{"compound": "NiIn2Te4", "space_group": "R-3m", "method": "r2SCAN+rVV10, by a search for non-collinear orders", "M_tot (noncollinear) [μB per formula unit]": 0.00}